DFT results

MACE-MPA-0+D3(BJ) (machine-learned potential) predicts that ordered Al$_{0.5}$Ga$_{0.5}$N [P3m1] (-2.4% axial strain in the [0001] direction) has a strain energy of 6.228 meV atom⁻¹ and an axial stress under uniaxial loading (tensile positive) of -7.074 GPa. LDA gives rhombohedral arsenic (+2% axial strain in the [1$\bar{1}$00] direction) a strain energy of 2.186 meV atom⁻¹ and an axial stress under uniaxial loading (tensile positive) of 1.820 GPa. GFN1-xTB (tight binding) gives Ga3AlAs3Sb [R3m] (+2.4% biaxial strain in the (0001) plane, other dimensions held) a strain energy of 11.29 meV atom⁻¹ and a half-trace of the in-plane stress tensor (compression negative) of 2.887 GPa. MEAM (force field) predicts that Fe$_{5}$Al$_{3}$ [Cmmm] (-0.75% axial strain in the [001] direction) has a strain energy of 0.377 meV atom⁻¹ and an axial stress under uniaxial loading (tensile positive) of -1.309 GPa. CHGNet 0.3.0 (machine-learned potential) predicts that Zr$_{5}$Te$_{4}$ [I4/m] (+3% axial strain in the [100] direction) has a strain energy of 2.037 meV atom⁻¹ and an axial stress under uniaxial loading (tensile positive) of 0.831 GPa. MACE-MPA-0 (machine-learned potential) predicts that HfZrV6Ge4 [Amm2] (-2.4% biaxial strain in the (001) plane) has a strain energy of 15.18 meV atom⁻¹ and a half-trace of the in-plane stress tensor (compression negative) of -7.011 GPa. GFN1-xTB (tight binding) predicts that ZrTi$_{2}$VC$_{4}$ [C2/m] ((001) biaxial strain, ε = -2.4%) has a strain energy of 18.11 meV atom⁻¹ and a half-trace of the in-plane stress tensor (compression negative) of -13.19 GPa. PET-OMat-S (machine-learned potential) predicts that Y$_{2}$FeZnC [P4/mmm] (+3.6% axial strain in the [110] direction) has a strain energy of 6.824 meV atom⁻¹ and an axial stress under uniaxial loading (tensile positive) of 3.314 GPa. BEEF-vdW gives MgZn2O3 [P3m1] (+3% biaxial strain in the (0001) plane, other dimensions held) a strain energy of 18.25 meV atom⁻¹ and a half-trace of the in-plane stress tensor (compression negative) of 7.703 GPa. LDA predicts that Mo$_{2}$CrS$_{2}$Se$_{4}$ [P3m1] (-3% biaxial (0001) strain at constant perpendicular cell length) (remark: not the ground state; doubtful) has a strain energy of 27.87 meV atom⁻¹ and a half-trace of the in-plane stress tensor (compression negative) of -8.563 GPa. r2SCAN predicts that Ti3Mo2Si2C7 [R3m] (-2.25% biaxial strain in the (0001) plane) has a strain energy of 13.45 meV atom⁻¹ and a half-trace of the in-plane stress tensor (compression negative) of -8.293 GPa. PBEsol predicts that BaSrSeSO$_{8}$ [P3m1] ((10$\bar{1}$0) biaxial strain, ε = -1%) has a strain energy of -0.002 meV atom⁻¹ and a half-trace of the in-plane stress tensor (compression negative) of -0.575 GPa. PET-OMat-S (machine-learned potential) predicts that CdCN$_{2}$ (cadmium carbodiimide) [R$\bar{3}$m] (-0.75% axial strain in the [1$\bar{1}$00] direction) has a strain energy of 0.190 meV atom⁻¹ and an axial stress under uniaxial loading (tensile positive) of -0.599 GPa. MEAM (force field) gives V$_{2}$Pd$_{3}$ [I4/mmm] (+1.5% axial strain in the [110] direction) a strain energy of 1.059 meV atom⁻¹ and an axial stress under uniaxial loading (tensile positive) of 1.575 GPa. LDA gives InGa$_{3}$Te$_{3}$Se [P3m1] ((0001) biaxial strain, ε = -0.75%) a strain energy of 0.988 meV atom⁻¹ and a half-trace of the in-plane stress tensor (compression negative) of -0.715 GPa. optPBE-vdW predicts that K3AsP2 [C2/c] (+1.6% uniaxial strain along [100], other dimensions held) has a strain energy of 0.697 meV atom⁻¹ and an axial stress under uniaxial loading (tensile positive) of 0.439 GPa. GFN1-xTB (tight binding) predicts that orthorhombic InGaAl₃P₅ (indium gallium aluminum phosphide) [#44] (-1% biaxial strain in the (001) plane) has a strain energy of 1.368 meV atom⁻¹ and a half-trace of the in-plane stress tensor (compression negative) of -0.982 GPa. PBEsol predicts that scheelite calcium tungsten oxide (+1.5% axial strain in the [001] direction) has a strain energy of 0.693 meV atom⁻¹ and an axial stress under uniaxial loading (tensile positive) of 1.573 GPa. MACE-MPA-0 (machine-learned potential) gives VReFe$_{4}$ [F$\bar{4}$3m] ((001) biaxial strain, ε = +2%) a strain energy of 10.23 meV atom⁻¹ and a half-trace of the in-plane stress tensor (compression negative) of 6.550 GPa. r2SCAN gives Sr$_{2}$ScTaO$_{6}$ [P4/mmm] (+0.5% axial strain in the [001] direction) a strain energy of 0.215 meV atom⁻¹ and an axial stress under uniaxial loading (tensile positive) of 1.378 GPa. PBEsol gives Ca$_{2}$LaInS$_{4}$ [P2/m] (+2.4% biaxial (001) strain at constant perpendicular cell length) a strain energy of 9.147 meV atom⁻¹ and a half-trace of the in-plane stress tensor (compression negative) of 2.533 GPa. r²SCAN+rVV10 predicts that MnCuZn$_{6}$ [P4/mmm] ((001) biaxial strain, ε = +1%) (remark: doubtful) has a strain energy of 0.701 meV atom⁻¹. rigid-ion Morse (force field) gives Mg$_{4}$TiSnO$_{8}$ [P$\bar{1}$] ((001) biaxial strain, ε = -1.5%) a strain energy of 4.135 meV atom⁻¹ and a half-trace of the in-plane stress tensor (compression negative) of -3.534 GPa. PBEsol predicts that Cs$_{2}$KRbAu$_{4}$Se$_{4}$ [Imm2] (-1% axial strain in the [100] direction) has a strain energy of 0.394 meV atom⁻¹ and an axial stress under uniaxial loading (tensile positive) of -0.387 GPa. PET-OMat-S (machine-learned potential) gives InGaAl2N4 [I-42m] (+2.4% biaxial strain in the (001) plane) a strain energy of 9.908 meV atom⁻¹ and a half-trace of the in-plane stress tensor (compression negative) of 5.255 GPa. rigid-ion Morse (force field) predicts that BaTiO$_{3}$ (barium titanium oxide) [Amm2] (sheared by +3.38% between the [100] and [001] axes) (remark: doubtful) has a strain energy of 5.970 meV atom⁻¹ and a σ$_{shear}$ of 4.414 GPa. r2SCAN predicts that MgHg2ZnTe4 [P3m1] (+2.25% shear strain between [11-20] and [0001]) has a strain energy of 0.656 meV atom⁻¹ and a σ$_{shear}$ of 0.281 GPa. PET-OMAD-S (machine-learned potential) gives MgY$_{3}$N [Pm$\bar{3}$m] (+3% biaxial (001) strain at constant perpendicular cell length) a strain energy of 20.07 meV atom⁻¹ and a half-trace of the in-plane stress tensor (compression negative) of 4.508 GPa. PBEsol gives InAlP2 [R3m] (+2% biaxial strain in the (11-20) plane) a strain energy of 8.406 meV atom⁻¹ and a half-trace of the in-plane stress tensor (compression negative) of 2.906 GPa. PET-OMat-S (machine-learned potential) gives HfRuRhGa [F-43m] (+4.5% biaxial strain in the (001) plane) a strain energy of 61.83 meV atom⁻¹ and a half-trace of the in-plane stress tensor (compression negative) of 13.67 GPa. PBEsol predicts that cubic scandium trifluoride (-2% axial strain in the [110] direction) has a strain energy of 1.451 meV atom⁻¹ and an axial stress under uniaxial loading (tensile positive) of -1.266 GPa. EAM (force field) gives Ti4FeAu3 [P4/mmm] (+1.5% biaxial strain in the (110) plane, other dimensions held) a strain energy of 5.870 meV atom⁻¹ and a half-trace of the in-plane stress tensor (compression negative) of 3.556 GPa.